| Formula | Symmetry | System | Method | Result |
|---|---|---|---|---|
| RbBrI6 | R-3m | - | HSE06 | calculated Eg (direct) 2.062 eV; direction-averaged hole mass mh (harmonic mean) 1.447 m0 |
| CdZn4S2Se3 | I-4m2 | - | r2SCAN | calculated Eg (direct) 1.783 eV |
| scheelite-type strontium molybdate(VI) | - | at 16 GPa | DSH | calculated Eg (direct) 6.651 eV |
| GaLa2N3 | C2/c | (001)-oriented surface, 11.9 Å film | HSE06 | calculated Eg (direct) 2.573 eV |
| Al2Bi2BaO7 | R32 | +1.5% biaxial strain in the (0001) plane, other dimensions held | LDA | calculated Eg (direct) 3.485 eV |
| BiAg2LaO2Se2 | P4mm | - | PBE0 | calculated Eg (direct) 1.966 eV |
| C26H26F2N2S3 | P-1 | - | DSH | calculated Eg (direct) 2.309 eV |
| Mg2LiAlTe4 | I-42m | - | HSE06 | calculated Eg (direct) 3.338 eV |
| vanadium(V) oxide arsenate | P4/nmm | on the lattice of VPO5 | MN12-SX | calculated Eg (direct) 4.384 eV |
| CsScSeTe | R3m | - | PBE0-1/3 | calculated Eg (direct) 3.432 eV |
| C3Br6 | P-1 | - | sX-LDA | calculated Eg (direct) 3.053 eV |
| RhNaSSe | R3m | - | N12 | calculated Eg (direct) 0.874 eV |